Calculated properties

cesium potassium palladium carbide (CsKPdC2) [P3m1, no. 156] by MACE-MPA-0 (machine-learned potential) => lowest optical phonon at the zone centre (negative if imaginary) 27.30 cm⁻¹
YAgAu [P4/nmm] by DFT-r2SCAN => field gradient Vzz (Y) 0.63 ×10²¹ V/m², field gradient's asymmetry (Y) 0.00, field gradient's asymmetry (Ag) 0.00
C5H7CdCl2N3O3 [P-1, no. 2] by r2SCAN+rVV10 => bulk over shear modulus 2.64, longitudinal sound speed 3.52 km/s, transverse sound speed 1.77 km/s, mean sound speed 1.98 km/s, Debye temperature 263 K, minimum lattice thermal conductivity 0.78 W/(m K)
cubic trinickel silicide (111) covered by hexagonal magnesium(0001) by r2SCAN+rVV10 => work of separation 2.68 J/m², shortest distance across 2.44 Å, contact potential -1.29 eV
orthorhombic ZnO2H2(001) covered by trigonal silica(01-11) by r2SCAN+rVV10 => shortest distance across 1.62 Å
rubidium nickel uranium selenide (Rb2Ni2USe4) [P-1, no. 2] by r2SCAN+rVV10 => states at Fermi level with spin-orbit coupling 0.31 per eV per atom
francium cobalt fluoride (FrCoF6) [P-1, no. 2] by r2SCAN+U => magnetic moment 0.00 μB/atom
indium gallium zinc oxide (InGaZnO4) [P2/m, no. 10], O-site vacancy, ordered alloy structure by PBE0 => metastable transition level above valence band (+2/+1) 3.10 eV, metastable transition level above valence band (+1/0) 2.72 eV